Task: estimate the r2SCAN+rVV10 result for CuFrSe3U [Cmcm, #63].
Answer: crystallographic density Dx 7.10 g/cc and formation energy per atom including spin-orbit coupling -1.319 eV per atom

Q: What does PBEsol give for CCr2 [P-31m, #162]?
A: The crystallographic density Dx is 6.72 g/cc, the energy relative to the most stable decomposition products is 53 meV atom⁻¹ and the density of states at the Fermi energy is 0.93 per eV per atom.

Task: estimate the r2SCAN result for GeTe [Pnma, #62].
Answer: crystallographic density Dx 5.57 g/cc, energy relative to the most stable decomposition products 60 meV atom⁻¹ and crystal binding energy relative to isolated atoms 3.08 eV per atom
Experiment gives GeTe (R3m) a cohesive energy of 589 kJ/mol (heats of formation). Experiment gives GeTe (rhombohedral, low-temperature, R3m) a density of 6.2 g/cm³ (experimental density).

Q: What does r2SCAN+rVV10 give for La4Pd3Bi8 [P-4m2]?
A: The crystallographic density Dx is 9.88 g/cc.